Computed values

Ti3WN4 (Pm-3m), dilute Nb solute
functional: DFT-r2SCAN
remark: it replaces W; with a chemical potential of 0.0 eV for the replaced atom
solution energy E_sol (elemental solute reference): -2.44 eV

antiperovskite tetramanganese nitride, isolated Si impurity
functional: DFT-r2SCAN
remark: it replaces Mn; with a chemical potential of -0.04 eV for the replaced atom
solution energy E_sol (elemental solute reference): 0.10 eV

HfRh (Pm-3m), isolated Cu impurity
functional: DFT-r2SCAN
remark: it replaces Rh; with a chemical potential of -1.53 eV for the replaced atom
solution energy E_sol (elemental solute reference): -0.12 eV

Ta3Ni20B6 (Fm-3m), isolated Al impurity
functional: DFT-r2SCAN
remark: it replaces Ta; with a chemical potential of -1.67 eV for the replaced atom
solution energy E_sol (elemental solute reference): -1.66 eV